Computed values

| Formula | Space group | Case | Functional | Remark | Result |
|---|---|---|---|---|---|
| RhPdAuSn | Pmmm | - | r2SCAN | - | g(E_F) 0.30 per eV per atom |
| V2Rh3 | #71 | - | r2SCAN | - | bare plasma frequency ω_pl 5.33 eV; r.m.s. Fermi speed 3.97 ×10⁵ m/s; ρ_0λ product 7.68 ×10⁻¹⁶ Ω m²; min. plasma freq. 3.62 eV; max. plasma freq. 6.71 eV; product of resistivity and electron mean free path along the most favourable axis 4.95 ×10⁻¹⁶ Ω m² |
| Cs3TlMn2I8 | #164 | - | r²SCAN+U+rVV10 | - | modulus of the Mn atomic spin moment with SO coupling 4.46 Bohr magnetons |
| BaGaSn | #194 | Sn 3d core electrons, reference: white tin, in space group 141 | r2SCAN | - | core-level binding energy referenced to the Fermi level 484.71 eV; XPS binding energy shift -0.19 eV; initial-state shift -0.32 eV; final-state relaxation component of ΔBE 0.13 eV |
| RbH2PO3 | P21/c | C on O's site, site 4e at 0.33 0.13 0.76 | r²SCAN with HSE06 band edges | - | (2+/+) defect level above the top of the valence band 2.98 eV; (2+/+) defect level below the bottom of the conduction band 5.12 eV; (+/0) defect level above the top of the valence band 3.03 eV; (+/0) defect level below the bottom of the conduction band 5.07 eV; (0/-) defect level above the top of the valence band 3.41 eV; (0/-) defect level below the bottom of the conduction band 4.69 eV |
| IrRhCuGa | F-43m | - | optB86b-vdW | - | volume per atom 13.3 Å³/atom |
| KBeAlH6 | #149 | - | r²SCAN shifted to the HSE06 gap | - | n(0) 1.80; high-frequency dielectric constant ε_∞ 3.24; n(589 nm) 1.84; Δn(λ → ∞) 0.108; optical anisotropy Δn (589 nm) 0.126; constringence 26 |
| Ti5O9 | #1 | - | r²SCAN+U | - | stiffness coefficient c11 287 GPa; stiffness coefficient c12 147 GPa; stiffness coefficient c13 125 GPa; stiffness coefficient c22 317 GPa; stiffness coefficient c23 129 GPa; stiffness coefficient c33 343 GPa |
| Sr2MgAu4Al3 | #115 | - | r2SCAN | - | G-modulus 20.7 GPa; modulus of elasticity in tension 56.8 GPa; transverse contraction ratio 0.37; theoretical density 8.11 g/cm³; inverse volume compressibility 74.8 GPa; universal anisotropy index (5G_V/G_R + K_V/K_R − 6) 0.63 |
| MgAl2Se4(0001) covered by CoSi2(111), coincidence cell 2 | - | - | r²SCAN+rVV10 | this method failed a lab check: work of separation | interfacial work of separation 0.274 J/m^2 |
| CaMgSi2O6 | #15 | magnesium-site manganese (MnMg), in the growth that favours it most | r²SCAN with HSE06 band edges | further charges may be stable; Its formation energy is below zero at every Fermi level, so either the crystal takes up this defect in bulk, or a competing phase that would limit it isn't listed | formation energy E_f of the defect with charge +2 for a Fermi level at the top of the valence band -3.48 eV; formation energy E_f of the defect with charge +1 for a Fermi level at the top of the valence band -2.87 eV; formation energy E_f of the defect with charge 0 for a Fermi level at the top of the valence band -0.34 eV; formation energy E_f of the defect with charge -1 for a Fermi level at the top of the valence band 6.47 eV |
| In3Sn2Bi2 | #71 | 119Sn Mössbauer spectroscopy | r²SCAN+rVV10 | - | isomer shift (IS) at the Sn site relative to CaSnO3 or SnO2 2.73 mm/s; Sn quadrupole splitting -0.35 mm/s; zz component of the Sn electric-field-gradient tensor in its principal axis system 4.18 ×10²¹ V/m²; electric field gradient asymmetry η at the tin nucleus 0.02 |
| Sr8PdGe2 | C2/m | - | r2SCAN | - | bare plasma frequency ω_pl 1.52 eV; r.m.s. Fermi speed 2.70 ×10⁵ m/s; ρ_0λ product 63.6 ×10⁻¹⁶ Ω m²; min. plasma freq. 1.28 eV; max. plasma freq. 1.71 eV; product of resistivity and electron mean free path along the most favourable axis 53.5 ×10⁻¹⁶ Ω m² |
| Ti3NbAl2C2 | #156 | - | r2SCAN | metallic, and in good metals electrons carry most of the heat | B/G ratio 1.26; longitudinal acoustic velocity 8.34 km/s; v_t 5.18 km/s; mean sound velocity v_m 5.71 km/s; T_D 706 K; theoretical minimum κ_L 1.8 W/(m K) |
| LaFePoO6 | #163 | - | r²SCAN+U | - | m_h (∥ ab) 6.3 m0; m_h* along c 6.5 m0 |
| Ca3PdAu2Sn3 | #189 | - | r2SCAN | - | bandwidth of hyperbolic dispersion 0.00 eV; average interband contribution to Im(ε) in the 800–2500 nm range 25 |